compound	symmetry	functional	result
SnCdTl$_2$S$_4$	I-42m	r2SCAN+rVV10	volume of the conventional unit cell (Z = 2) 405.4 Å³
Rb$_2$GeCl$_5$Br	I4mm	DFT-r2SCAN	unit cell volume 514.6 Å³; number of atoms in the cell 18
cotunnite (PbCl2)	Pnma	AM05	volume of the conventional unit cell 323.5 Å³; number of atoms in the cell 12
erbium cobaltite perovskite	-	r2SCAN+rVV10	cell volume (20 atoms) 198.8 Å³; volume per atom 9.940 Å³